Computed values

| compound | symmetry | method | formation energy per atom [eV atom⁻¹] | lab value |
|---|---|---|---|---|
| RbK2Cu3P2 | R-3m | HSEsol | -0.39 | - |
| UO3 | P4/mbm | r²SCAN | -3.23 | UO3 (γ): formation enthalpy -292.4 kcal/mol, or -3.17 eV/atom (298 K, solution calorimetry) |